DFT-r2SCAN run on (10-11) MgRhP surface (P-62m) finished: work function = 3.88 eV
DFT-r2SCAN run on (101) CaB4 surface (P4/mbm) finished: work function = 4.05 eV
DFT-r2SCAN run on Mg2VRh5B2 (P4/mbm), (110) surface, ending in B over MgRh2 finished: work function = 4.30 eV
DFT-r2SCAN run on (111) Zr3Ge surface (P42/n) finished: work function = 3.82 eV
DFT-r2SCAN run on Hf2Au (I4/mmm), (103) surface, ending in Hf2Au over Hf2Au finished: work function = 4.12 eV
DFT-r2SCAN run on (001) BaMgNi2 surface (Pmma) finished: work function = 2.63 eV
r2SCAN+rVV10 run on (001) BaNiSi surface (Cmce), 11.3-Å-thick slab finished: work function = 3.92 eV
DFT-r2SCAN run on (010) Sc5SeS4 surface (Immm), top layer Sc5SeS4, then Sc5SeS4 finished: work function = 2.79 eV
DFT-r2SCAN run on EuIrSi3 (I4mm), (001) surface, ending in half a plane of Eu over Si finished: work function = 3.05 eV
DFT-r2SCAN run on (011) CuPS surface (Pnma) finished: work function = 5.29 eV
r2SCAN+rVV10 run on Pd3Ge2 (Cmcm), (111) surface finished: work function = 4.72 eV
DFT-r2SCAN run on (111) Mg3V2Al18 surface (Fd-3m), top layer 3 Al, then Mg3V finished: work function = 4.18 eV